crystal	space group	theory	remark	result
(C2H10N2)(Br2)Br2	C2/c	r2SCAN+rVV10	-	cell volume V (Z = 4) 923.0 Å³; volume per atom 12.82 Å³
TaAl	Cmmm	LDA	-	volume of the conventional unit cell 63.82 Å³; number of formula units Z 2
CaNa2Se2	P-3m1	PET-OMAD-S (machine-learned potential)	-	cell volume 126.3 Å³; number of atoms in the cell 5
AsCsSb	I-4	r2SCAN+rVV10	-	volume of the conventional unit cell (24 atoms) 1026 Å³; volume per atom 42.77 Å³
AlN3Sc2	C2/m	GGA-PBE	-	unit-cell volume (Z = 4) 254.8 Å³
AsCu2Mg2P	P-6m2	PET-MAD-S 1.6 (machine-learned potential)	-	volume of the unit cell 97.45 Å³; number of atoms in the cell 6; volume per atom 16.24 Å³
Bi3ClO4	C2/c	r2SCAN0	-	unit cell volume 604.5 Å³; number of atoms in the cell 32; volume per atom 18.89 Å³
TbPr4Ni2Sb	I4/mcm	GGA-PBE	-	cell volume (Z = 4) 860.5 Å³
As2Ga4PSb	P-4m2	MS1	-	volume of the conventional unit cell 189.3 Å³; number of atoms in the cell 8
FeNiRuV	Pmmm	r²SCAN	-	unit cell volume (Z = 1) 49.12 Å³
CuPt-ordered AsIn2P	-	GGA-PBEsol	-	unit cell volume (hexagonal axes) 319.5 Å³; number of formula units Z 3
Co4ScSm	F-43m	GGA-PBEsol	doubtful	unit cell volume (Z = 4) 334.7 Å³
sederholmite (NiSe)	-	GGA-PBE	-	unit-cell volume 62.03 Å³; number of atoms in the cell 4; volume per atom 15.51 Å³
CN3Nb2Ti2	I4/mmm	PET-OMAD-S (machine-learned potential)	-	volume of the unit cell (16 atoms) 162.0 Å³
Co2F2O	C2/m	rev-vdW-DF2	-	unit cell volume 284.9 Å³; number of formula units Z 4
Hg2S3Se3Zn4	P3m1	Stillinger-Weber (force field)	-	conventional cell volume (Z = 1) 276.4 Å³